Calculated properties

Task: estimate the r2SCAN+U result for FeGa2VO6 (C2/c) (remark: has imaginary modes).
Answer: most negative phonon frequency -159 cm⁻¹, largest phonon frequency in the Brillouin zone 810 cm⁻¹ and highest zone-centre LO frequency 810 cm⁻¹